Zn2V5C3 (R-3m, rhombohedral) | r2SCAN meta-GGA | shear modulus 127 GPa | elastic modulus (E) 310 GPa | Poisson's ratio ν 0.22 | calculated density 6.21 g cm⁻³ | bulk modulus (K) 186 GPa | universal anisotropy index A^U 0.11
Cu3AsS4 (P-43m, cubic) | r2SCAN meta-GGA | shear modulus 31.2 GPa | elastic modulus (E) 82.9 GPa | Poisson's ratio ν 0.33 | calculated density 4.50 g cm⁻³ | bulk modulus (K) 80.4 GPa | universal anisotropy index A^U 0.77 [lab value: Cu3AsS4 (enargite, Pmn21): density 4.4 g/cm³ (mineral, specific gravity); Cu3AsS4 (phase not stated): shear modulus 47.5 GPa (298 K, ultrasound), Young's modulus 132 GPa (298 K)]
Mg2Sr2Ba (P4/mbm, tetragonal) | r2SCAN meta-GGA | shear modulus 7.6 GPa | elastic modulus (E) 19.6 GPa | Poisson's ratio ν 0.30 | calculated density 2.70 g cm⁻³ | bulk modulus (K) 16.0 GPa | universal anisotropy index A^U 2.8
BiIn2O3F3 (P21/c) | r2SCAN meta-GGA | shear modulus 43 GPa | elastic modulus (E) 113 GPa
Sn4Co2Y3 (C2/m, monoclinic) | r2SCAN meta-GGA | shear modulus 44.2 GPa | elastic modulus (E) 111 GPa | Poisson's ratio ν 0.26 | calculated density 6.95 g cm⁻³ | bulk modulus (K) 76.0 GPa | universal anisotropy index A^U 0.78
Mg2SiO3(OH)2 (P31m) | r²SCAN+rVV10 | shear modulus 36 GPa | elastic modulus (E) 95 GPa
Mn2IBr2F (P3m1, trigonal) | r²SCAN+U+rVV10 | shear modulus 10.2 GPa | elastic modulus (E) 27.6 GPa | Poisson's ratio ν 0.35 | calculated density 4.84 g cm⁻³ | bulk modulus (K) 28.8 GPa | universal anisotropy index A^U 1.0
Ag3SF6 (Cmc2_1, orthorhombic) | r²SCAN+rVV10 | shear modulus 7.2 GPa | elastic modulus (E) 20.2 GPa | Poisson's ratio ν 0.40 | calculated density 5.40 g cm⁻³ | bulk modulus (K) 32.1 GPa | universal anisotropy index A^U 6.0
NaV3O8 (P21/m) | r²SCAN+U | shear modulus 36 GPa | elastic modulus (E) 89 GPa
Zr8Ge8Sb2AsTe5 (P1, triclinic) | r2SCAN meta-GGA | shear modulus 62 GPa | elastic modulus (E) 153 GPa
CaBa2P2 (P2_1/c, monoclinic) | r²SCAN+rVV10 | shear modulus 15 GPa | elastic modulus (E) 39 GPa
CuPt5Si (P4/mmm, tetragonal) | r2SCAN meta-GGA | shear modulus 75.3 GPa | elastic modulus (E) 204 GPa | Poisson's ratio ν 0.35 | calculated density 16.9 g cm⁻³ | bulk modulus (K) 230 GPa | universal anisotropy index A^U 0.49
GdMgAg (P-62m) | r2SCAN meta-GGA | shear modulus 22.3 GPa | elastic modulus (E) 59.4 GPa | Poisson's ratio ν 0.33 | calculated density 6.69 g cm⁻³ | bulk modulus (K) 58.8 GPa | universal anisotropy index A^U 0.82
Y2Re3Ru (P63/mmc) | r2SCAN meta-GGA | shear modulus 52 GPa | elastic modulus (E) 144 GPa
InPdPt2 (P4/mmm, tetragonal) | r2SCAN meta-GGA | shear modulus 55.6 GPa | elastic modulus (E) 153 GPa | Poisson's ratio ν 0.37 | calculated density 15.8 g cm⁻³ | bulk modulus (K) 198 GPa | universal anisotropy index A^U 0.86
AlCuCaSr (R3m, rhombohedral) | r²SCAN+rVV10 | shear modulus 8.3 GPa | elastic modulus (E) 22.4 GPa | Poisson's ratio ν 0.34 | calculated density 2.91 g cm⁻³ | bulk modulus (K) 22.3 GPa | universal anisotropy index A^U 1.8